{"formula": "Hf₃In₂B₄", "sg": "P6̄m2", "xc": "r²SCAN", "volume of the conventional unit cell [Å³]": 128.2, "number of atoms in the cell": 9}
{"formula": "RuCo₂PtRh₂Al₆", "sg": "Pmm2", "xc": "PET-OMat-S (machine-learned potential)", "unit cell volume (12 atoms) [Å³]": 156.8}
{"formula": "NbRe", "sg": "Cmmm", "xc": "r²SCAN", "volume of the unit cell [Å³]": 64.52, "number of formula units Z": 2}
{"formula": "InBP₂", "sg": "P4̄m2", "xc": "PBEsol", "unit cell volume [Å³]": 70.09, "number of atoms in the cell": 4, "volume per atom [Å³]": 17.52}
{"formula": "Mg₃S₂Se", "sg": "R3m", "xc": "SOGGA11-X", "unit cell volume (hexagonal axes, 18 atoms) [Å³]": 431.4}
{"formula": "CaCP2", "sg": "R-3m", "xc": "LDA", "cell volume V (hexagonal axes, 12 atoms) [Å³]": 303.5, "volume per atom [Å³]": 25.29}
{"formula": "Se₅S", "sg": "C2", "xc": "r²SCAN+D4", "unit cell volume [Å³]": 325.7, "number of formula units Z": 2}
{"formula": "Al₃PAs₂", "sg": "Imm2", "xc": "GFN1-xTB (tight binding)", "cell volume (12 atoms) [Å³]": 257.9}
{"formula": "LaGa6", "sg": "P4/mmm", "xc": "PBEsol", "unit cell volume [Å³]": 138.6, "number of formula units Z": 1}
{"formula": "Sc₂In", "sg": "P6₃/mmc", "xc": "r²SCAN", "cell volume [Å³]": 138.2, "number of formula units Z": 2}
{"formula": "Rh₄Si₅", "sg": "P2₁/m", "xc": "r²SCAN", "volume of the conventional unit cell [Å³]": 254.5, "number of atoms in the cell": 18}
{"formula": "TaAs", "sg": "F4̄3m", "xc": "PBE", "unit cell volume [Å³]": 195.9, "number of atoms in the cell": 8}
{"formula": "CsRb₂LiF₄", "sg": "Imm2", "xc": "PET-MAD-S 1.6 (machine-learned potential)", "unit cell volume [Å³]": 322.4, "number of formula units Z": 2}
{"formula": "VTe", "sg": "Cmcm", "xc": "PBEsol", "volume of the unit cell [Å³]": 165.8, "number of formula units Z": 4}
{"formula": "CdSn₂S₃", "sg": "Cmcm", "xc": "rev-vdW-DF2", "conventional cell volume [Å³]": 558.4, "number of atoms in the cell": 24, "volume per atom [Å³]": 23.27}
{"formula": "Ba₂TiVS₆", "sg": "P3̄m1", "xc": "PBE", "cell volume V (Z = 1) [Å³]": 225.8, "volume per atom [Å³]": 22.58}
{"formula": "Cu", "xc": "r²SCAN, at 300 K with vibrations", "unit-cell volume [Å³]": 46.44, "number of atoms in the cell": 4}
{"formula": "Si", "sg": "R3̄m", "xc": "PET-OMAD-S (machine-learned potential)", "unit cell volume (hexagonal axes, 9 atoms) [Å³]": 125.8, "volume per atom [Å³]": 13.98}
{"formula": "LaMnRuGe₂", "sg": "P4/nmm", "xc": "r²SCAN", "unit-cell volume (10 atoms) [Å³]": 193.9}
{"formula": "LiCu3O2", "sg": "Ibam", "xc": "HSE06", "conventional cell volume [Å³]": 269.3, "number of atoms in the cell": 24}
{"formula": "KMnTe2", "sg": "I-4m2", "xc": "r²SCAN", "unit-cell volume (8 atoms) [Å³]": 269.2, "volume per atom [Å³]": 33.65}
{"formula": "CaYPt₂", "sg": "P4/mmm", "xc": "LDA", "unit-cell volume [Å³]": 79.76, "number of formula units Z": 1}
{"formula": "Ba₄MgO₅", "sg": "I4/m", "xc": "MACE-MPA-0 (machine-learned potential)", "unit cell volume (Z = 2) [Å³]": 390.0}
{"formula": "TiRh₂Al₃", "sg": "Pm", "xc": "PET-MAD-S 1.6 (machine-learned potential)", "volume of the conventional unit cell [Å³]": 87.88, "number of atoms in the cell": 6, "volume per atom [Å³]": 14.65}